trigonal BaAl2Ti2O8 (#147) was studied in r2SCAN, where its energy spacing of the two uppermost valence bands equals 0.00 eV. orthorhombic CsCdAuS2 (#67) was studied in r2SCAN+rVV10, where its energy spacing of the two uppermost valence bands equals 0.15 eV. Within r2SCAN, trigonal K3Na(SeO3)2 (#164) is found to have an energy spacing of the two uppermost valence bands of 0.13 eV. Within r2SCAN+rVV10, triclinic C12H14N4O3 (#2) is found to have an energy spacing of the two uppermost valence bands of 0.04 eV. Within r2SCAN, trigonal LaGeSbO6 (#149) is found to have an energy spacing of the two uppermost valence bands of 0.04 eV. Within r2SCAN+rVV10, triclinic C18H17NO3S (#2) is found to have an energy spacing of the two uppermost valence bands of 0.00 eV. triclinic ZnF6 (#2) was studied in r2SCAN+rVV10, where its energy spacing of the two uppermost valence bands equals 1.25 eV. triclinic C26H28CdN4O8 (#2) was studied in r2SCAN+rVV10, where its energy spacing of the two uppermost valence bands equals 0.17 eV.